{"compound": "CuGa8", "space_group": "I4/mmm", "method": "r2SCAN", "unscreened free-electron (Drude) plasma energy [eV]": 9.40, "lowest bare plasma energy over all polarisations [eV]": 9.29, "energy of the lowest-lying plasmon [eV]": 13.87, "LSPR quality factor −ε′/ε″ (λ = 633 nm)": 2.8, "solar absorptivity of the opaque material [%]": 9, "daylight transmittance of a 10 nm film [%]": 9}
{"compound": "gallium nitride/InxAl1−xN (x = 0.25) heterojunction grown on ZnO(0001)", "method": "HSE06+SOC", "calculated E_g(first layer) [eV]": 3.036, "calculated E_g(second layer) [eV]": 3.556}
{"compound": "Sr2Pd5Au12", "space_group": "R-3m", "method": "r2SCAN", "density of states at the Fermi level with spin-orbit coupling [per eV per atom]": 0.31}
{"compound": "Sc4MgAg", "space_group": "P4/mmm", "method": "r2SCAN", "DOS at the Fermi level [per eV per atom]": 0.67}
{"compound": "SrAg2InSn", "space_group": "Imm2", "method": "r2SCAN", "real part of the dielectric function at 633 nm": 7.1, "optical dielectric constant (imaginary part, 633 nm)": 16}
{"compound": "ZrSnPtS6", "space_group": "P3m1", "method": "rVV10", "ΔE_f [eV atom⁻¹]": -0.88}
{"compound": "Na6Mn3Br14", "space_group": "P3", "method": "r2SCAN+U+rVV10", "ΔE_hull [meV per atom]": 75, "density ρ [g cm⁻³]": 3.49}
{"compound": "MgGa4O7", "space_group": "C2/c", "system": "Li on Mg's site", "method": "r2SCAN with HSE06 band edges", "remark": "further charges may be stable", "zero-phonon energy for electron capture at a centre of charge 0 [eV]": 2.86, "Franck–Condon relaxation energy on electron trapping by the 0 charge state [eV]": 1.26, "mean energy of the phonons coupled to electron capture by a center of charge 0 [meV]": 54, "lower limit on the Huang–Rhys factor for electron capture by a center of charge 0": 23.3, "classical nonradiative multiphonon (NMP) barrier for electron capture in charge state 0 [eV]": 0.51, "peak photon energy emitted if electron capture by the 0 charge state is radiative [eV]": 1.61}
{"compound": "TaNb2Ru3Ni3Cu3", "space_group": "P-1", "method": "HSE12s", "density of states within about 0.4 eV of the Fermi energy [states/eV per atom]": 0.254, "E_mix (ref. NbRuNiCu and TaRuNiCu, both Pmmm) [meV per atom]": 0.014}
{"compound": "KAlPo2", "space_group": "I4/mcm", "method": "r2SCAN+rVV10", "V/N [Å³ per atom]": 34.1}
{"compound": "MgPSeS2", "space_group": "C2/m", "system": "bromine-on-sulfur substitution", "method": "r2SCAN+rVV10 with HSE06 band edges", "free-to-bound emission linewidth at 300 K (electron capture in charge state +1) [eV]": 0.58}
{"compound": "RuBi2AlO6", "space_group": "R-3", "method": "PBEsol", "min. optical phonon freq. at Γ (imag. as negative) [cm⁻¹]": 94.10}
{"compound": "ordered Hf0.75Zr0.25Pt", "space_group": "Pm", "method": "r2SCAN", "L*": 76, "CIE 1976 a* coordinate": -2, "yellowness (b*)": 4, "colour coordinate C* (CIELAB)": 4}
{"compound": "tantalum disulfide/monolayer bismuth oxyiodide contact", "method": "r2SCAN+rVV10 with HSE06 band edges", "remark": "this method failed a lab check: a barrier's change between two contacts, against spectra", "n-SBH [eV]": 1.20, "p-SBH [eV]": 0.851}
{"compound": "Sr2MnS2F2", "space_group": "P-4m2", "method": "r2SCAN", "EFG tensor eigenvalue V_zz for Sr [×10²¹ V/m²]": -1.10, "strontium electric field gradient (EFG) asymmetry parameter": 0.15, "absolute value of the nuclear quadrupole coupling constant of strontium [MHz]": 8.11, "Sr NQR frequency ν_NQR (highest line) [MHz]": 1.35, "EFG tensor eigenvalue V_zz for Mn [×10²¹ V/m²]": 0.103, "manganese electric field gradient (EFG) asymmetry parameter": 0.00}
{"compound": "Y2NiCu", "space_group": "Amm2", "method": "r2SCAN", "bare plasma frequency ω_pl [eV]": 3.97, "v_F,rms [×10⁵ m/s]": 4.56, "product of electrical resistivity ρ and carrier mean free path λ [×10⁻¹⁶ Ω m²]": 15.1, "min. plasma freq. [eV]": 3.06, "largest principal value of ω_p [eV]": 4.56, "ρ × λ (best axis) [×10⁻¹⁶ Ω m²]": 11.5}
{"compound": "Ti4IrGa", "space_group": "C2/m", "method": "r2SCAN", "electron count per formula unit in the interstitial region": 0.13}
{"compound": "ordered GaSe0.75S0.25", "space_group": "P63mc", "method": "r2SCAN+rVV10", "calculated bandgap [eV]": 1.54}
{"compound": "Hf4AgAuN2", "space_group": "Amm2", "method": "r2SCAN", "⟨V_Bader⟩(Hf) [Å^3]": 13.9, "⟨V_Bader⟩(Ag) [Å^3]": 21.0, "⟨V_Bader⟩(Au) [Å^3]": 24.2, "⟨V_Bader⟩(N) [Å^3]": 11.7}
{"compound": "R-3m Bi4Se3(0001) on Cc Cu2SiS3(010)", "method": "r2SCAN+rVV10", "shortest nearest-neighbor distance across the interface [Å]": 2.88, "interfacial dipole [eV]": -0.739}
{"compound": "CrVO3", "space_group": "Ibca", "method": "r2SCAN+U", "ΔE_f [eV atom⁻¹]": -2.42}
{"compound": "NiRh5Al4", "space_group": "P4/mmm", "method": "r2SCAN+SOC", "spin part of the magnetisation [T]": 0.16}
{"compound": "MgTi0.375Ge0.625O3", "space_group": "R-3", "system": "random alloy", "method": "r2SCAN", "ΔH_mix [meV per atom]": 14.4, "regular-solution coefficient of the mixing energy [eV per shared site]": 0.307, "density ρ [g cm⁻³]": 4.55, "excess volume relative to Vegard's law [%]": 0.1}
{"compound": "RhPtAg2Al4", "space_group": "P4mm", "method": "PBEsol", "min. optical phonon freq. at Γ (imag. as negative) [cm⁻¹]": 51.50}